First-principles data

According to r²SCAN, orthorhombic Al₂IrMg (space group Cmcm, No. 63) has an energy above hull of 58 meV/atom, a cohesive energy of 4.63 eV/atom, a states at Fermi level of 0.36 per eV per atom, an unenhanced Sommerfeld coefficient of 3.44 mJ/(mol K²), a density of 6.62 g/cm³ and a formation energy with spin-orbit coupling of -0.617 eV/atom. According to r²SCAN, orthorhombic MnNiP₂ (space group Pmn2₁, No. 31) has an energy above hull of 50 meV/atom, a cohesive energy of 4.16 eV/atom, a states at Fermi level of 0.47 per eV per atom, an unenhanced Sommerfeld coefficient of 4.48 mJ/(mol K²) and a density of 5.96 g/cm³. According to r²SCAN, hexagonal CHfSbZr (space group P6₃mc, No. 186) has an energy above hull of 81 meV/atom, a cohesive energy of 6.42 eV/atom, a states at Fermi level of 0.46 per eV per atom, an unenhanced Sommerfeld coefficient of 4.32 mJ/(mol K²), a density of 9.47 g/cm³ and a formation energy with spin-orbit coupling of -0.869 eV/atom. At the r²SCAN level, monoclinic Ca₂P₂Rh₃ (space group C2/m, No. 12) shows an energy above hull of 103 meV/atom, a cohesive energy of 4.82 eV/atom, a states at Fermi level of 0.54 per eV per atom, an unenhanced Sommerfeld coefficient of 8.89 mJ/(mol K²) and a density of 6.12 g/cm³. At the PBEsol+DMFT at 600 K with a fixed double counting level, Ti3VFe2C (space group Fd-3m) (double counting: fixed, bands: pbesol, kelvin: 600) shows a magnetic ions' share of the states at the poorer edge of the gap by DMFT, taken as 0 if there is no gap or a wide band sets it of 0.00 % and an electronic heat capacity coefficient by DMFT of 21.7 mJ/(mol K²). According to r²SCAN, tetragonal InPd₂SiSr (space group P4/nmm, No. 129) has an energy above hull of 0.0 meV/atom, a cohesive energy of 4.17 eV/atom, a states at Fermi level of 0.55 per eV per atom, an unenhanced Sommerfeld coefficient of 6.45 mJ/(mol K²) and a density of 7.14 g/cm³. According to r²SCAN, AuIn₂ with 3/7 substitution of Au atoms by Cu and 7/14 substitution of In atoms by Zn (remark: it fails the test of stability) has a volume change on forming from the elements of 5.52 %, a heat of formation of -0.1211 eV/atom and an energy above competing phases of 0.0983 eV/atom. According to LDA, cubic MgPt₂Y (space group Fm-3m, No. 225) has a lowest optical phonon at the zone centre (negative if imaginary) of 74.13 cm⁻¹, a mean linear thermal expansion coefficient at 300 K of 13.38 10⁻⁶/K, a mean Grüneisen parameter at 300 K of 2.347, a heat capacity at constant pressure at 300 K of 99.44 J/(mol K) and an entropy at 298.15 K of 169.52 J/(mol K). According to r²SCAN, orthorhombic GaNiRuZn (space group Pmmm, No. 47) has an energy above hull of 8 meV/atom, a cohesive energy of 4.11 eV/atom, a states at Fermi level of 0.37 per eV per atom, an unenhanced Sommerfeld coefficient of 3.44 mJ/(mol K²) and a density of 9.68 g/cm³. At the r²SCAN level, trigonal Ge₂O₉Sr₃Ti (space group P-3m1, No. 164) shows a vibrational entropy (50 K) of 14 J/(mol K), a vibrational entropy (100 K) of 66 J/(mol K), a vibrational entropy (200 K) of 190 J/(mol K), a vibrational entropy (298 K) of 298 J/(mol K), a vibrational entropy (600 K) of 526 J/(mol K) and a vibrational entropy (1000 K) of 710 J/(mol K). At the r2SCAN+rVV10 level, AmI2 (space group P21/c) shows a vibrational entropy (50 K) of 42.6 J/(mol K), a vibrational entropy (100 K) of 85.2 J/(mol K), a vibrational entropy (200 K) of 134.4 J/(mol K), a vibrational entropy (298 K) of 163.8 J/(mol K), a vibrational entropy (600 K) of 216.0 J/(mol K) and a vibrational entropy (1000 K) of 254.1 J/(mol K). At the PBEsol+DMFT level, hexagonal Al₃Ir₂NiY₃ (space group P-62m, No. 189) shows an electronic heat capacity coefficient γ of 13.914 mJ/(mol K²). At the r²SCAN level, La5Si2B8 (space group P4/mbm) shows an energy above hull of 54 meV/atom, a cohesive energy of 5.83 eV/atom, a states at Fermi level of 0.36 per eV per atom, an unenhanced Sommerfeld coefficient of 12.6 mJ/(mol K²) and a density of 5.55 g/cm³. At the r²SCAN level, monoclinic AgIn (space group P2₁/m, No. 11) shows an energy above hull of 41 meV/atom, a cohesive energy of 2.65 eV/atom, a states at Fermi level of 0.27 per eV per atom, an unenhanced Sommerfeld coefficient of 1.30 mJ/(mol K²) and a density of 8.83 g/cm³. At the r²SCAN level, cubic AlTi₂W (space group Fm-3m, No. 225) shows an energy above hull of 21 meV/atom, a cohesive energy of 5.50 eV/atom, a states at Fermi level of 0.73 per eV per atom, an unenhanced Sommerfeld coefficient of 6.88 mJ/(mol K²), a density of 8.00 g/cm³ and a formation energy with spin-orbit coupling of -0.264 eV/atom. At the r²SCAN level, hexagonal Cu₄LaNi (space group P-6m2, No. 187) shows an electron phonon coupling lambda of 0.28, a three lowest branches share of lambda of 35 %, a superconducting temperature of 0.00 K, a superconducting temperature anisotropic of 0.00 K, a Sommerfeld coefficient with phonon enhancement of 8.1 mJ/(K² mol of formula units) and a states of both spins at Fermi level of 0.45 per eV per atom. Experimentally, Cu4LaNi (Haucke compound, P6/mmm) has a Sommerfeld coefficient of 10.08 mJ/(mol K²) (polycrystal, low-temperature calorimetry). At the r²SCAN level, rhombohedral LaMg₉Sr₂ (space group R-3m, No. 166) shows an energy above hull of 30 meV/atom, a cohesive energy of 1.99 eV/atom, a states at Fermi level of 0.67 per eV per atom, an unenhanced Sommerfeld coefficient of 19.1 mJ/(mol K²) and a density of 2.56 g/cm³. At the r2SCAN+rVV10 level, AuInTe (space group P3m1) shows an energy above hull of 93 meV/atom, a cohesive energy of 3.19 eV/atom, a states at Fermi level of 0.36 per eV per atom, an unenhanced Sommerfeld coefficient of 2.55 mJ/(mol K²), a density of 9.83 g/cm³ and a formation energy with spin-orbit coupling of -0.206 eV/atom. According to r²SCAN, MnPt6Cu (space group P4/mmm) has an energy above hull of 1 meV/atom, a cohesive energy of 5.48 eV/atom, a states at Fermi level of 0.81 per eV per atom, an unenhanced Sommerfeld coefficient of 15.20 mJ/(mol K²), a density of 18.22 g/cm³ and a formation energy with spin-orbit coupling of -0.307 eV/atom. At the r²SCAN level, monoclinic BaBi₂F₈ (space group C2/m, No. 12) shows a vibrational entropy (50 K) of 43 J/(mol K), a vibrational entropy (100 K) of 120 J/(mol K), a vibrational entropy (200 K) of 255 J/(mol K), a vibrational entropy (298 K) of 351 J/(mol K), a vibrational entropy (600 K) of 534 J/(mol K) and a vibrational entropy (1000 K) of 671 J/(mol K). According to r²SCAN, monoclinic C₅Nb₅Zr (space group C2/m, No. 12) has an energy above hull of 49 meV/atom, a cohesive energy of 7.61 eV/atom, a states at Fermi level of 0.33 per eV per atom, an unenhanced Sommerfeld coefficient of 8.5 mJ/(mol K²) and a density of 7.47 g/cm³. According to r²SCAN, orthorhombic AlGe₃Ti₂ (space group Amm2, No. 38) has an energy above hull of 0.0 meV/atom, a cohesive energy of 4.57 eV/atom, a states at Fermi level of 0.30 per eV per atom, an unenhanced Sommerfeld coefficient of 4.26 mJ/(mol K²) and a density of 5.96 g/cm³. According to r2SCAN+rVV10, amorphous Si₂₅.₆Na₈.₇Ba₅.₁O₆₀.₆ (remark: a learned potential made the glass) has a vibrational entropy at 300 K of 2.16 k_B per atom and a zero-point energy of 89.8 meV/atom. According to r²SCAN, cubic InLi₂Pt (space group F-43m, No. 216) has an energy above hull of 0.0 meV/atom, a cohesive energy of 3.44 eV/atom, a states at Fermi level of 0.34 per eV per atom, an unenhanced Sommerfeld coefficient of 3.20 mJ/(mol K²), a density of 8.49 g/cm³ and a formation energy with spin-orbit coupling of -0.613 eV/atom.